r2SCAN gives Ca3SiN (No. 221) a density of states within about 0.2 eV of the Fermi level of 0.729 states/eV per atom.
AM05 gives hcp Hf (No. 194) a density of states within about 0.2 eV of the Fermi level of 0.791 states/eV per atom and a mean Fermi velocity of 3.962 10⁵ m/s.